Within CHGNet 0.3.0+D3(BJ) (machine-learned potential), HfZrO4 (P21/m) is found to have a unit cell volume of 135.3 Å³ and a number of atoms in the cell of 12.
CaSi2 (Fm-3m) was studied in SevenNet-0 (machine-learned potential), where its unit cell volume equals 289.8 Å³, its number of atoms in the cell equals 12 and its volume per atom equals 24.15 Å³.